Computed values

Crystal; Space group; Theory; Remark; Result
Pb2Sn2Te5Zn; P4mm; PET-MAD-S 1.6 (machine-learned potential); -; "volume of the conventional unit cell 312.4 Å³; number of formula units Z 1"
Ga2PdRh; P4/mmm; r²SCAN; -; volume of the conventional unit cell (4 atoms) 56.20 Å³
alpha-Ti; P63/mmc; r²SCAN; -; "volume of the conventional unit cell 34.68 Å³; number of atoms in the cell 2"
AgNSc3; Pm-3m; r²SCAN; -; "volume of the conventional unit cell 86.45 Å³; number of formula units Z 1; volume per atom 17.29 Å³"
GeSiC; P3m1; PET-OMat-S (machine-learned potential); -; volume of the conventional unit cell (Z = 2) 85.02 Å³
Co5Mn2P; P4/mmm; r²SCAN; -; volume of the conventional unit cell (Z = 1) 89.92 Å³
CoFe2Pd; P4/mmm; GGA-PBE; -; volume of the conventional unit cell (Z = 1) 51.14 Å³
C2WZr; P-6m2; GGA-PBEsol; -; volume of the conventional unit cell (4 atoms) 46.04 Å³
θ-aluminum(III) oxide; C2/m; rigid-ion Morse (force field); -; volume of the conventional unit cell (20 atoms) 178.6 Å³
AgHf; P4/nmm; LDA; -; "volume of the conventional unit cell 72.15 Å³; number of atoms in the cell 4"
Co2Ni7Pt2; C2/m; r²SCAN; -; "volume of the conventional unit cell 254.1 Å³; number of atoms in the cell 22"
AgBiO2; R-3m; GGA-PBEsol; -; "volume of the conventional unit cell (hexagonal axes) 179.2 Å³; number of atoms in the cell 12; volume per atom 14.93 Å³"
ruthenarsenite (ruthenium monoarsenide); -; r2SCAN+rVV10; -; volume of the conventional unit cell (Z = 4) 120.6 Å³
Mn5SSe3Te; R3m; GGA-PBEsol; not the ground state; "volume of the conventional unit cell (hexagonal axes) 736.1 Å³; number of formula units Z 3"
VPd3; Pm-3m; r²SCAN; -; "volume of the conventional unit cell 58.24 Å³; number of formula units Z 1; volume per atom 14.56 Å³"
Ir2NbV; P4/mmm; r²SCAN; -; volume of the conventional unit cell (Z = 1) 59.29 Å³
NaCl-type manganese mononitride; -; r²SCAN; -; "volume of the conventional unit cell 73.52 Å³; number of formula units Z 4"
Ga8MgNa; C2/m; PET-MAD-S 1.6 (machine-learned potential); -; volume of the conventional unit cell (Z = 2) 385.1 Å³
Ag; Fm-3m; PET-OMat-S (machine-learned potential); -; volume of the conventional unit cell (4 atoms) 71.45 Å³
PbFCl-type yttrium oxide chloride; -; GGA-PBE; -; "volume of the conventional unit cell 103.4 Å³; number of atoms in the cell 6"
Y2Hf2N3; C2/m; r²SCAN; -; "volume of the conventional unit cell 211.8 Å³; number of formula units Z 2; volume per atom 15.13 Å³"
InZnGa6; P4/mmm; GGA-PBEsol; -; "volume of the conventional unit cell 146.2 Å³; number of atoms in the cell 8"
MoS4Ta; Pmmn; HSE06+D3(BJ); -; volume of the conventional unit cell (Z = 2) 209.5 Å³
NiTa2O6; P42/mnm; r2SCAN+rVV10; -; "volume of the conventional unit cell (18 atoms) 201.4 Å³; volume per atom 11.19 Å³"